Computed values

formula & symmetry & functional & result \\
\hline
AuMg$_2$ & #12 & PET-MAD-S 1.6 (machine-learned potential) & cell volume 111.1 Å³; number of atoms in the cell 6 \\
IMg$_2$P & #166 & DFT (PBEsol) & unit cell volume (hexagonal axes, 12 atoms) 277.7 Å³; volume per atom 23.14 Å³ \\